RhLi2Ga (P21/m)
functional: PBEsol
unit-cell volume (8 atoms): 109.7 Å³

SrAu4Tl (F-43m)
functional: r2SCAN
volume of the conventional unit cell (24 atoms): 526.1 Å³

Au3Pd2Cu2Al2 (P3m1)
functional: SevenNet-0 (machine-learned potential)
unit-cell volume: 137.8 Å³
number of atoms in the cell: 9

monoclinic Ba4Cd2AsP3 (Cm)
functional: HSE06
unit-cell volume: 623.7 Å³
number of formula units Z: 2

NdTiO2S (P4/mmm)
functional: PBE
volume of the unit cell: 75.93 Å³
number of atoms in the cell: 5
volume per atom: 15.19 Å³

cubic Na2AgSbBr6 (Fm-3m)
functional: SevenNet-l3i5 (machine-learned potential)
volume of the unit cell (40 atoms): 1400 Å³

cubic Ag3Sn (Pm-3m)
functional: optB88-vdW
unit-cell volume (Z = 1): 78.45 Å³

Sc3In2GaN6 (Amm2)
functional: PBEsol
cell volume: 274.3 Å³
number of formula units Z: 2

Ca4Rh7As6 (Im-3m)
functional: r2SCAN
conventional cell volume: 580.7 Å³
number of formula units Z: 2
volume per atom: 17.08 Å³

cubic Ta3Os (Pm-3n)
functional: MACE-MPA-0 (machine-learned potential)
unit cell volume (8 atoms): 134.8 Å³

cubic Pt6AuAs (Fm-3m)
functional: HISS
cell volume V (32 atoms): 493.2 Å³
volume per atom: 15.41 Å³

tetragonal KRbH2F4 (I422)
functional: OFR2
unit-cell volume: 225.4 Å³
number of atoms in the cell: 16

hcp palladium (P63/mmc)
functional: r2SCAN
unit cell volume (2 atoms): 29.98 Å³
volume per atom: 14.99 Å³

monoclinic GeSn2N4 (P21/m)
functional: PET-OMat-S (machine-learned potential)
conventional cell volume: 218.8 Å³
number of atoms in the cell: 14

ScAlO3 (Imma)
functional: MACE-MPA-0 (machine-learned potential)
cell volume V (20 atoms): 194.7 Å³

tetragonal PtIr3Si4 (P4mm)
functional: PBE
volume of the unit cell (8 atoms): 114.2 Å³

tetragonal Ag4TiTe4 (I-42m)
functional: PBEsol
volume of the unit cell (18 atoms): 503.8 Å³

hexagonal Nb2Cu3Ni (P63/mmc)
functional: PBEsol
cell volume V (12 atoms): 157.4 Å³
volume per atom: 13.11 Å³

rhombohedral Li2ReMoO6 (R-3)
functional: MACE-MPA-0 (machine-learned potential)
unit cell volume (hexagonal axes, 30 atoms): 329.9 Å³
volume per atom: 11.00 Å³

tetragonal NbMoRu (P4/nmm)
functional: LDA
volume of the conventional unit cell: 92.36 Å³
number of atoms in the cell: 6

monoclinic SrZnSi2O6 (C2/c)
functional: PBE
cell volume V: 483.6 Å³
number of formula units Z: 4

cubic IrCo3 (Pm-3m)
functional: PET-OMat-S (machine-learned potential)
unit cell volume (Z = 1): 47.36 Å³

CaMgGe (P63/mmc)
functional: SevenNet-0 (machine-learned potential)
volume of the conventional unit cell (Z = 2): 140.0 Å³

InNbO3 (R3m)
functional: r2SCAN
unit cell volume (hexagonal axes, 15 atoms): 205.8 Å³